{"compound": "orthorhombic Ca3Pt3Zn", "space_group": "Cmcm", "method": "DFT-r2SCAN", "elastic modulus c44 [GPa]": 38.9, "elastic modulus c55 [GPa]": 30.0, "elastic modulus c66 [GPa]": 36.0}
{"compound": "tetragonal BaWO4", "system": "conduction electrons", "method": "HSE06 + SOC", "maximum S²σ/τ at 300 K [×10¹⁰ W/(m K² s)]": 17, "maximum S²σ/τ at 600 K [×10¹⁰ W/(m K² s)]": 26, "maximum S²σ/τ at 900 K [×10¹⁰ W/(m K² s)]": 26}
{"compound": "rhombohedral GdZnPO", "space_group": "R-3m", "method": "DFT-r2SCAN", "average self-force constant of Gd [N/m]": 181, "average self-force constant of Zn [N/m]": 100, "average self-force constant of P [N/m]": 154, "average self-force constant of O [N/m]": 141}
{"compound": "alpha-NaAsF6", "system": "hole transport", "method": "r²SCAN + SOC", "remark": "The holes are so heavy that they may hop rather than move in bands, which the calculation assumes", "absolute Seebeck coefficient S(T = 300 K) at doping level N = 1e+18 cm⁻³ [uV/K]": 934, "absolute Seebeck coefficient S(T = 300 K) at doping level N = 1e+19 cm⁻³ [uV/K]": 736, "absolute Seebeck coefficient S(T = 300 K) at doping level N = 1e+20 cm⁻³ [uV/K]": 537, "absolute Seebeck coefficient S(T = 300 K) at doping level N = 1e+21 cm⁻³ [uV/K]": 340}